Simulation summary

## monoclinic C5Si4Sn (Cm, monoclinic)
PBEsol results
volume of the unit cell: 225.8 Å³
number of atoms in the cell: 20

## tetragonal As16Be8Ge7Pt (I-4, tetragonal)
r2SCAN results
volume of the unit cell: 1264 Å³
number of formula units Z: 2